Computed values

compound  space group  functional  result
Pd3Se2  R32, no. 155  r²SCAN  phonon entropy at 50 K 21.5 J/(mol K); phonon entropy at 100 K 67.5 J/(mol K); phonon entropy at 200 K 138.5 J/(mol K); phonon entropy at 298 K 185.0 J/(mol K); phonon entropy at 600 K 270.5 J/(mol K); phonon entropy at 1000 K 333.5 J/(mol K)
Zr6SiBi2  P-62m, no. 189  r²SCAN  energy above the ground-state hull 0.0 meV/atom; E_coh per atom 5.43 eV atom⁻¹; N(EF) 0.35 per eV per atom; γ_band 7.38 mJ/(mol K²); density 8.14 g/cm3; formation energy per atom including spin-orbit coupling -0.586 eV atom⁻¹
TiZrSc  P-6m2, no. 187  r²SCAN  energy above the ground-state hull 83 meV/atom; E_coh per atom 4.73 eV atom⁻¹; N(EF) 0.96 per eV per atom; γ_band 6.78 mJ/(mol K²); density 4.76 g/cm3
Ti2CuSe4  Fd-3m, no. 227  r²SCAN  energy above the ground-state hull 4 meV/atom; E_coh per atom 4.45 eV atom⁻¹; N(EF) 0.47 per eV per atom; γ_band 7.70 mJ/(mol K²); density 5.42 g/cm3